Simulation summary

With r2SCAN, we obtain for LiYCu2Ge2 [P-3m1] a defect-free London length λL calculated with r2SCAN, including the spin-orbit correction if any of 43 nm, a ξ0 (clean limit, r2SCAN + any SOC correction) of 3032 nm, a λ⟨ω²⟩ (r2SCAN, with any SOC correction) of 127 meV² and a logarithmic moment ω_log of the Eliashberg spectral function at the r2SCAN level, after any spin-orbit correction of 14.6 meV.